DFT results

[DFT-PBEsol] HfN (space group #194): cell volume V (Z = 2) = 45.84 Å³, volume per atom = 11.46 Å³